Q: What does r2SCAN+U give for FeO4Se (Cmcm)?
A: The D_calc is 4.36 g/cm3.

Q: What does r2SCAN+rVV10 give for BiS5Sb2 (R-3m)?
A: The D_calc is 4.77 g/cm3, the decomposition energy ΔE_d (compound minus competing phases) is 177 meV per atom, the E_coh is 3.10 eV/atom and the D(E_F) is 0.36 per eV per atom.

Task: estimate the r2SCAN+rVV10 result for CdCo2O4 (Fd-3m).
Answer: D_calc 6.79 g/cm3, decomposition energy ΔE_d (compound minus competing phases) 1 meV per atom and E_coh 4.61 eV/atom

Q: What does r2SCAN give for CoF4Rb2 (I4/mmm)?
A: The D_calc is 4.35 g/cm3, the decomposition energy ΔE_d (compound minus competing phases) is -21 meV per atom and the E_coh is 4.09 eV/atom.

Task: estimate the r2SCAN result for MoP4Ta2Zr (P3m1).
Answer: D_calc 8.670 g/cm3, avg. NN distance r_NN 2.517 Å, unit-cell parameter a 3.335 Å, c-axis lattice parameter 13.38 Å and mean Zr-site bond distance (CN = 6) 2.673 Å

Task: estimate the r2SCAN result for PdPt2Zn4 (I4/mmm) (remark: elastically unstable).
Answer: D_calc 11.6 g/cm3

Task: estimate the r2SCAN result for clinopyroxene Ge2MnNaO6.
Answer: D_calc 4.57 g/cm3, decomposition energy ΔE_d (compound minus competing phases) 6 meV per atom and E_coh 4.85 eV/atom

Q: What does r2SCAN give for Co4NbRh (F-43m)?
A: The D_calc is 9.646 g/cm3, the avg. NN distance r_NN is 2.493 Å, the unit-cell parameter a is 6.673 Å and the mean interatomic distance between cobalt and its 6 nearest neighbouring atoms is 2.359 Å.

Q: What does r2SCAN+rVV10 give for BiMoO5Sm (P-1)?
A: The D_calc is 7.22 g/cm3, the decomposition energy ΔE_d (compound minus competing phases) is 66 meV per atom and the D(E_F) is 0.17 per eV per atom.

Q: What does r2SCAN+rVV10 give for NaNdS2 (R-3m)?
A: The D_calc is 4.01 g/cm3 and the decomposition energy ΔE_d (compound minus competing phases) is -72 meV per atom.

Q: What does r2SCAN give for Al4As5In2P (P3m1)?
A: The D_calc is 4.250 g/cm3, the avg. NN distance r_NN is 2.467 Å, the unit-cell parameter a is 4.075 Å, the c-axis lattice parameter is 20.19 Å and the mean P-site bond distance (CN = 4) is 2.440 Å.

Experiment gives Y5Ge3 (P63/mcm) a density of 5.57 g/cm³ (Mn5Si3 type, X-ray diffraction).
Task: estimate the r2SCAN result for Y5Ge3 (P63/mcm).
Answer: D_calc 5.46 g/cm3, decomposition energy ΔE_d (compound minus competing phases) -41 meV per atom, E_coh 4.96 eV/atom and D(E_F) 0.49 per eV per atom

Q: What does r2SCAN give for amorphous Ni52W36N12 (remark: a learned potential made the glass)?
A: The material density is 13.347 g/cm3 and the per-atom formation energy is 0.117 eV/atom.

Task: estimate the r2SCAN result for AuGa7Y2 (P4mm).
Answer: D_calc 7.48 g/cm3

Q: What does r2SCAN+rVV10 give for I3TeTl (P1)?
A: The D_calc is 5.73 g/cm3, the decomposition energy ΔE_d (compound minus competing phases) is 59 meV per atom and the E_coh is 2.17 eV/atom.

Q: What does r2SCAN+rVV10 give for SbTe3 (Cmcm)?
A: The D_calc is 6.75 g/cm3, the decomposition energy ΔE_d (compound minus competing phases) is 145 meV per atom, the E_coh is 2.51 eV/atom and the D(E_F) is 0.52 per eV per atom.